Calculated properties

When C22H24Eu2O16 (P-1) is calculated with r²SCAN+rVV10, the magnetisation is 0.22 T.
When Zr4N (Pm-3m) is calculated with r²SCAN, the states at the Fermi level per eV per atom of its element (Zr 4d) is 0.84 and the states at the Fermi level per eV per atom of its element (N 2p) is 0.044.
When DyErSe2Br2 (Pmm2) is calculated with r²SCAN+rVV10 (remark: 4f levels left out), the energy above hull is 1 meV/atom and the density is 5.96 g/cm³.
We ran r²SCAN on the (100) surface of La2MgZnSe5 (Cmc21) (ending in La2MgZnSe5 over La2MgZnSe5) and found that its empty surface states below conduction bottom is 0.26 eV and its tensile surface stress averaged over directions is 0.1 N/m.